DFT results

trigonal Cs₃Cu₂MnBr₈ (P3̄m1, no. 164) | r2SCAN+U+rVV10 | nearest neighbours (Cu–Br) 2.30 Å | nearest neighbours (Mn–Br) 2.66 Å | nearest neighbours (Cs–Br) 3.42 Å
orthorhombic Li₂NiCl₄ (Cmmm, no. 65) | r2SCAN+U shifted to the HSE06 gap | refractive index at 589 nm (along a) 1.79 | refractive index at 589 nm (along b) 1.80 | refractive index at 589 nm (along c) 1.82
triclinic NaGdCl₄ (P1̄, no. 2) | r2SCAN+rVV10 | volume 24.8 Å³ per atom
TiNbV (P4/nmm) | DFT-r2SCAN | mean Bader charge (Ti) 0.80 e | mean Bader charge (Nb) -0.51 e | mean Bader charge (V) -0.29 e
K2SmMoO4(PO4) (Ibca), at 300 K | DFT-r2SCAN | median speed (heat carriers) 1.4 km/s
triclinic FrSb₂Se₄ (P1̄, no. 2) | r2SCAN+rVV10 | energy of formation -0.59 eV per atom
GaSb–AlAs₀.₁₈₇₅Sb₀.₈₁₂₅ heterointerface (substrate: InAs(001)) | HSE06 + SOC | electron barrier from the first layer into the second 0.298 eV | hole barrier from the first layer into the second 0.563 eV | calculated first layer's gap 0.610 eV | calculated second layer's gap 1.472 eV
Zn(BF4)2 (C2/c) | r2SCAN+rVV10 | electron mass (at 2° from c) 0.71 m_e | electron mass (along b) 0.90 m_e | electron mass (at 2° from the normal to the bc plane) 1.0 m_e